{"formula": "berndtite (S₂Sn)", "sg": "#164", "case": "+1% equibiaxial strain in (0001), other strain components zero", "xc": "PBE+D3", "E(ε) − E(0) [meV atom⁻¹]": 2.155, "average in-plane normal stress (+ tensile, − compressive) [GPa]": 1.476}